Ag4K3F12 [No. 204]
functional: r2SCAN meta-GGA
Ag-4d N(EF) per eV per Ag atom: 0.73
F-2p N(EF) per eV per F atom: 0.18

ScRb2Se3 [No. 63]
functional: r2SCAN+rVV10
Sc-3d N(EF) per eV per Sc atom: 0.076
Se-4p N(EF) per eV per Se atom: 0.13

Al2Zn7Hf3 [No. 166]
functional: r2SCAN meta-GGA
Hf-5d N(EF) per eV per Hf atom: 0.97
Zn-3d N(EF) per eV per Zn atom: 0.014
Al-3p N(EF) per eV per Al atom: 0.24

Ir2Sc7Te2 [No. 44]
functional: r2SCAN meta-GGA
Sc-3d N(EF) per eV per Sc atom: 0.68
Ir-5d N(EF) per eV per Ir atom: 0.17
Te-5s N(EF) per eV per Te atom: 0.006
Te-5p N(EF) per eV per Te atom: 0.030

SnHfY [No. 129]
functional: r2SCAN meta-GGA
Y-4d N(EF) per eV per Y atom: 0.50
Hf-5d N(EF) per eV per Hf atom: 0.94
Sn-5s N(EF) per eV per Sn atom: 0.007
Sn-5p N(EF) per eV per Sn atom: 0.16

BiTl3Se4 [No. 166]
functional: r2SCAN+rVV10
Tl-6s N(EF) per eV per Tl atom: 0.020
Tl-6p N(EF) per eV per Tl atom: 0.014
Bi-6s N(EF) per eV per Bi atom: 0.001
Bi-6p N(EF) per eV per Bi atom: 0.008
Se-4p N(EF) per eV per Se atom: 0.021

PtNb2S5 [No. 12]
functional: r2SCAN meta-GGA
Pt-5d N(EF) per eV per Pt atom: 0.12
Nb-4d N(EF) per eV per Nb atom: 0.25
S-3p N(EF) per eV per S atom: 0.065

IrW4Ta5 [No. 123]
functional: r2SCAN meta-GGA
Ta-5d N(EF) per eV per Ta atom: 0.34
W-5d N(EF) per eV per W atom: 0.51
Ir-5d N(EF) per eV per Ir atom: 0.51